First-principles data

When Mn4Co2Bi (space group Cmcm, no. 63) is calculated with r²SCAN, the magnetisation μ_0M computed with the r²SCAN functional is 0.00 T.